Calculated properties

Mg5Ag4In4 (I4/m, no. 87) by r2SCAN meta-GGA => mean Bader basin volume V_Bader of Mg 8.0 Å^3, mean Bader basin volume V_Bader of Ag 31.8 Å^3, mean Bader basin volume V_Bader of In 27.5 Å^3